DFT results

formula & symmetry & method & result \\
\hline
Mn$_{14}$FeGa & Cmmm & r²SCAN & cell volume (32 atoms) 456.3 Å³ \\
Sc$_{2}$Be$_{2}$C$_{2}$S & R-3m & r²SCAN & cell volume (hexagonal axes, Z = 3) 242.3 Å³ \\
Mg$_{2}$Al$_{3}$InO$_{8}$ & Cm & optPBE-vdW & cell volume 268.8 Å³; number of formula units Z 2; volume per atom 9.599 Å³ \\
tetragonal barium peroxide & - & PET-MAD-S 1.6 (machine-learned potential) & cell volume 98.94 Å³; number of formula units Z 2 \\
InWO$_{4}$ & Cmmm & r2SCAN+U & cell volume (Z = 2) 145.3 Å³; volume per atom 12.11 Å³ \\
GeSi3 & R3m & PET-OMAD-S (machine-learned potential) & cell volume (hexagonal axes) 494.4 Å³; number of formula units Z 6 \\
Ru$_{3}$Ge$_{4}$ & C2/m & r²SCAN & cell volume 228.6 Å³; number of formula units Z 2 \\
MoVC$_{2}$ & P6$_{3}$/mmc & GGA-PBEsol & cell volume 77.23 Å³; number of atoms in the cell 8 \\
Cd$_{3}$PAs & P-6m2 & GGA-PBEsol & cell volume 125.3 Å³; number of atoms in the cell 5 \\
La$_{2}$GdO$_{4}$Br & P4/mmm & r2SCAN+rVV10 & cell volume (Z = 1) 150.1 Å³; volume per atom 18.76 Å³ \\
CoNi$_{3}$GeSi$_{3}$ & R3 & r2SCAN+rVV10 & cell volume (hexagonal axes) 268.9 Å³; number of atoms in the cell 24 \\
SrCu$_{2}$BiF$_{8}$ & P-1 & GGA-PBEsol & cell volume (Z = 1) 171.8 Å³ \\
PdNiGe & P4/nmm & SevenNet-l3i5 (machine-learned potential) & cell volume 83.38 Å³; number of formula units Z 2; volume per atom 13.90 Å³ \\
Ca$_{4}$Fe$_{4}$P$_{4}$C$_{3}$N & I4mm & r²SCAN & cell volume 457.5 Å³; number of atoms in the cell 32; volume per atom 14.30 Å³ \\
CdTe$_{2}$O$_{5}$ & C2/c & GGA-PBEsol & cell volume (32 atoms) 504.9 Å³; volume per atom 15.78 Å³ \\
Ba$_{2}$ZnN$_{2}$ & I4/mmm & r²SCAN & cell volume (Z = 2) 225.2 Å³; volume per atom 22.52 Å³ \\
Ba$_{2}$Pd$_{6}$SnAs & R-3m & r²SCAN & cell volume (hexagonal axes) 689.7 Å³; number of formula units Z 3; volume per atom 22.99 Å³ \\
TaHf$_{2}$C$_{3}$ & Immm & GGA-PBE & cell volume (Z = 2) 144.4 Å³ \\
wolframite InTaO4 & P2/c & GGA-PBEsol & cell volume 144.8 Å³; number of formula units Z 2; volume per atom 12.07 Å³ \\
SnGe$_{2}$ & Imma & GGA-PBE & cell volume 333.7 Å³; number of atoms in the cell 12 \\
BiAlO$_{2}$S & P4mm & LDA & cell volume (5 atoms) 74.84 Å³ \\
Ta$_{3}$Nb$_{2}$W & Cmmm & PET-MAD-S 1.6 (machine-learned potential) & cell volume (Z = 2) 213.1 Å³; volume per atom 17.76 Å³ \\
Ti$_{2}$GeO$_{6}$ & P4$_{2}$/mnm & r²SCAN & cell volume 181.1 Å³; number of atoms in the cell 18; volume per atom 10.06 Å³ \\
BaAlSiF & P4/nmm & r²SCAN & cell volume (Z = 2) 174.5 Å³ \\
CuF$_{2}$ (copper(II) fluoride) & Pbca & LDA+U & cell volume 120.3 Å³; number of formula units Z 4; volume per atom 10.02 Å³ \\
NbAs (niobium arsenide) & I4$_{1}$md & LDA & cell volume 135.2 Å³; number of formula units Z 4; volume per atom 16.90 Å³ \\
mazorite (Ba$_{3}$P$_{2}$O$_{8}$) & - & r²SCAN & cell volume (hexagonal axes, 39 atoms) 574.6 Å³ \\
PbSn$_{5}$S$_{6}$ & C2/m & GGA-PBEsol & cell volume (24 atoms) 575.5 Å³ \\
T1-phase sodium niobate & - & r²SCAN & cell volume 471.2 Å³; number of formula units Z 8 \\
Cs$_{2}$HI & P4/mbm & PET-MAD-S 1.6+D3(BJ) (machine-learned potential) & cell volume 332.2 Å³; number of formula units Z 2; volume per atom 41.52 Å³ \\
RuIrAgMo & P3m1 & r²SCAN & cell volume 60.22 Å³; number of atoms in the cell 4; volume per atom 15.06 Å³ \\
YIr$_{2}$Sn & I4/mmm & LDA & cell volume (8 atoms) 140.2 Å³; volume per atom 17.52 Å³ \\